Task: estimate the DFT (r2SCAN) result for PdLi [P6̄m2, No. 187].
Answer: magnetization M 0.0 μB per atom

Task: estimate the DFT (r2SCAN) result for keatite (silicon dioxide) [P4₃2₁2, No. 96].
Answer: magnetization M 0.0 μB per atom